{"compound": "hafnium trisulfide", "space_group": "#11", "method": "r²SCAN+D3(BJ)", "min. Hf–1NN distance [Å]": 2.574, "largest Hf–ligand distance in the first coordination shell [Å]": 2.701}